Crystal; Symmetry; Functional; Cell volume V [Å³]; Number of formula units Z
Ba3SrCu2Si4O14; Cm, #8; r²SCAN0; 705.8; 2